{"compound": "Ba3Rh4Zn4", "space_group": "I-43m", "method": "DFT (r2SCAN)", "energy above the convex hull [meV atom⁻¹]": 0.0, "cohesive energy per atom [eV per atom]": 3.49, "N(E_F) [per eV per atom]": 0.07, "unrenormalized Sommerfeld coefficient γ_0 [mJ/(mol K²)]": 1.8, "volumetric mass density [g/cm^3]": 7.36}
{"compound": "SrMgNi2In4", "space_group": "Amm2", "method": "DFT (r2SCAN)", "energy above the convex hull [meV atom⁻¹]": 93, "cohesive energy per atom [eV per atom]": 3.08, "N(E_F) [per eV per atom]": 0.39, "unrenormalized Sommerfeld coefficient γ_0 [mJ/(mol K²)]": 7.28, "volumetric mass density [g/cm^3]": 6.78}
{"compound": "SnSiFe6Ge4", "space_group": "P6/mmm", "method": "PBEsol+DMFT", "Sommerfeld coefficient [mJ/(mol K²)]": 209.8}
{"compound": "Zr3RuRh2", "space_group": "P4/mmm", "method": "DFT (r2SCAN)", "energy above the convex hull [meV atom⁻¹]": 53, "cohesive energy per atom [eV per atom]": 6.48, "N(E_F) [per eV per atom]": 0.77, "unrenormalized Sommerfeld coefficient γ_0 [mJ/(mol K²)]": 10.92, "volumetric mass density [g/cm^3]": 9.17}
{"compound": "CuMnTe4O10", "space_group": "P42/nbc", "method": "r2SCAN+U", "lattice vibrational entropy at 50 K [J/(mol K)]": 37, "lattice vibrational entropy at 100 K [J/(mol K)]": 110, "lattice vibrational entropy at 200 K [J/(mol K)]": 251, "lattice vibrational entropy at 298 K [J/(mol K)]": 365, "lattice vibrational entropy at 600 K [J/(mol K)]": 606, "lattice vibrational entropy at 1000 K [J/(mol K)]": 802}
{"compound": "C2CuN2Se2", "space_group": "C2/m", "method": "PBEsol+DMFT", "Sommerfeld coefficient [mJ/(mol K²)]": 7.938}
{"compound": "K2(OH)Br", "space_group": "P21/m", "method": "DFT (r2SCAN)", "constant-volume heat capacity (Cv, 50 K) [J/(mol K)]": 44.0, "constant-volume heat capacity (Cv, 100 K) [J/(mol K)]": 75.0, "constant-volume heat capacity (Cv, 200 K) [J/(mol K)]": 96.5, "constant-volume heat capacity (Cv, 298 K) [J/(mol K)]": 105.0, "constant-volume heat capacity (Cv, 600 K) [J/(mol K)]": 113.0, "constant-volume heat capacity (Cv, 1000 K) [J/(mol K)]": 116.0}
{"compound": "CaMg2Ag", "space_group": "Cmcm", "method": "DFT (r2SCAN)", "energy above the convex hull [meV atom⁻¹]": 0.0, "cohesive energy per atom [eV per atom]": 2.31, "N(E_F) [per eV per atom]": 0.50, "unrenormalized Sommerfeld coefficient γ_0 [mJ/(mol K²)]": 4.72, "volumetric mass density [g/cm^3]": 3.31}
{"compound": "YPt4In4", "space_group": "P63/mmc", "method": "DFT (r2SCAN)", "lattice vibrational entropy at 50 K [J/(mol K)]": 59.4, "lattice vibrational entropy at 100 K [J/(mol K)]": 160.2, "lattice vibrational entropy at 200 K [J/(mol K)]": 297.0, "lattice vibrational entropy at 298 K [J/(mol K)]": 382.5, "lattice vibrational entropy at 600 K [J/(mol K)]": 537.3, "lattice vibrational entropy at 1000 K [J/(mol K)]": 651.6}
{"compound": "Pd2AuGe4", "space_group": "R-3m", "method": "DFT (r2SCAN)", "energy above the convex hull [meV atom⁻¹]": 109, "cohesive energy per atom [eV per atom]": 4.01, "N(E_F) [per eV per atom]": 0.34, "unrenormalized Sommerfeld coefficient γ_0 [mJ/(mol K²)]": 5.67, "volumetric mass density [g/cm^3]": 9.14, "formation energy per atom including spin-orbit coupling [eV per atom]": -0.134}
{"compound": "CsBe2(BO3)F2", "space_group": "R32", "method": "DFT (r2SCAN)", "constant-volume heat capacity (Cv, 50 K) [J/(mol K)]": 34.2, "constant-volume heat capacity (Cv, 100 K) [J/(mol K)]": 63.9, "constant-volume heat capacity (Cv, 200 K) [J/(mol K)]": 108.0, "constant-volume heat capacity (Cv, 298 K) [J/(mol K)]": 140.4, "constant-volume heat capacity (Cv, 600 K) [J/(mol K)]": 190.8, "constant-volume heat capacity (Cv, 1000 K) [J/(mol K)]": 210.6}
{"compound": "BaRu2C2", "space_group": "I4/mmm", "system": "at the lattice parameters of BaFe2C2", "method": "PBEsol+DMFT", "Sommerfeld coefficient [mJ/(mol K²)]": 8.635}